Computed values

* film of Ni$_{3}$P(110) (I$\bar{4}$) on Bi$_{2}$OS$_{2}$(001) (P4/nmm): r2SCAN+rVV10 minimum distance across the interface d$_{min}$ 2.21 Å
* film of La(0001) (P6$_{3}$/mmc) on ZnGeP$_{2}$(110) (I$\bar{4}$2d): r2SCAN+rVV10 minimum distance across the interface d$_{min}$ 2.87 Å, interfacial dipole -1.14 eV
* Im-3m Nb(100) on R-3 CaPtF6(11-20): r2SCAN+rVV10 minimum distance across the interface d$_{min}$ 1.98 Å, interfacial dipole -2.84 eV
* film of HoTe(100) (Fm$\bar{3}$m) on ZnTe(100) (F$\bar{4}$3m): r2SCAN+rVV10 minimum distance across the interface d$_{min}$ 2.90 Å, interfacial dipole -0.440 eV
* film of Tm(0001) (P6$_{3}$/mmc) on InP(110) (F$\bar{4}$3m): r2SCAN+rVV10 minimum distance across the interface d$_{min}$ 2.61 Å, interfacial dipole -0.841 eV
* film of Nb(111) (Im$\bar{3}$m) on InSe(0001) (P$\bar{6}$m2): r2SCAN+rVV10 minimum distance across the interface d$_{min}$ 2.54 Å, interfacial dipole -1.28 eV
* film of V$_{6}$Si$_{5}$(010) (Ibam) on CdSe(11$\bar{2}$0) (P6$_{3}$mc): r2SCAN+rVV10 minimum distance across the interface d$_{min}$ 2.39 Å, interfacial dipole -0.64 eV
* film of Ti$_{3}$AlN(111) (Pm$\bar{3}$m) on Ba$_{4}$Ta$_{2}$O$_{9}$(0001) (P6$_{3}$/m): r2SCAN+rVV10 minimum distance across the interface d$_{min}$ 3.34 Å, interfacial dipole 1.21 eV